First-principles data

formula & space group & functional & remark & result \\
\hline
Sc3Zr2N4 & R-3m & PBEsol & - & volume of the unit cell (hexagonal axes, 27 atoms) 347.5 Å³; volume per atom 12.87 Å³ \\
Ba2LaFeO6 & Fm-3m & r2SCAN & not the ground state & volume of the unit cell 591.0 Å³; number of atoms in the cell 40 \\
chalcopyrite AgGaSe2 & I-42d & MACE-MPA-0 (machine-learned potential) & - & volume of the unit cell 413.6 Å³; number of atoms in the cell 16; volume per atom 25.85 Å³ \\
TlBi7Ga15IrO36 & P1 & r2SCANh & - & volume of the unit cell (Z = 1) 777.0 Å³; volume per atom 12.95 Å³ \\
YIrGa3 & Pnma & r2SCAN & - & volume of the unit cell 372.8 Å³; number of atoms in the cell 20; volume per atom 18.64 Å³ \\
HfZrGe2O8 & I-4 & MACE-MPA-0 (machine-learned potential) & - & volume of the unit cell 257.2 Å³; number of formula units Z 2 \\
beta-Si3N4 & - & PBEsol & - & volume of the unit cell (Z = 2) 148.0 Å³ \\
Ca4Pd4GeSb & C2/m & r2SCAN & - & volume of the unit cell (Z = 2) 437.6 Å³ \\